Calculated properties

crystal; space group; case; theory; remark; EC − ED [eV]; deepest defect transition level, from the nearer of the VBM and CBM [eV]
Y4C7; P21/c; interstitial Zn; a hydrogen-like model (on r2SCAN's band mass); a hydrogen-like estimate; 0.00; 0.01